DFT results

Crystal, Space group, Functional, Result
Mg1 O2 Sr1, "P6_3/mmc, No. 194", HSE, unit-cell volume (Z = 2) 102.2 Å³
Ir1 Pd1 Re6, "P-6m2, No. 187", GGA-PBEsol, unit cell volume 115.0 Å³; number of atoms in the cell 8
CdSnAs2, P-4m2, PET-OMat-S (machine-learned potential), conventional cell volume (4 atoms) 118.3 Å³
BaSbBr, Fmmm, revPBE+D3(BJ), cell volume V (Z = 8) 890.8 Å³
OsPd8, I4/mmm, GGA-PBEsol, cell volume (Z = 2) 260.2 Å³
LaScO3, P3m1, GGA-PBE, cell volume (Z = 1) 70.89 Å³; volume per atom 14.18 Å³
cubic perovskite RbCaF3, -, rev-vdW-DF2, volume of the unit cell (Z = 1) 88.80 Å³
Li2 O3 Sn1, "Cmc2_1, No. 36", GGA-PBEsol, cell volume V (24 atoms) 286.6 Å³; volume per atom 11.94 Å³
Al1 Ga2 Sb3, "I-4m2, No. 119", vdW-DF-cx, unit-cell volume 356.4 Å³; number of atoms in the cell 12
Nb3VCr2Co2, I4mm, PET-OMat-S (machine-learned potential), volume of the conventional unit cell 225.5 Å³; number of formula units Z 2
Na8Li3InPb4, P-6m2, GGA-PBE, volume of the conventional unit cell (Z = 1) 476.6 Å³
Ag1 S1 Tl1, "Pnma, No. 62", r²SCAN, volume of the conventional unit cell 291.8 Å³; number of atoms in the cell 12